crystal & space group & functional & real part ε1 of the complex permittivity for 633 nm light & Im(ε) at 633 nm \\
\hline
Ag3Ga2Zn7 & P2/m, no. 10 & DFT (r2SCAN) & -29 & 25 \\